DFT results

* Hf3Cr2C4N in R3m: PBEsol+DMFT γel 55.25 mJ/(mol K²)
* ruthenium iridium silicide (RuIr2Si2) in P-3m1: PBEsol+DMFT γel 7.030 mJ/(mol K²)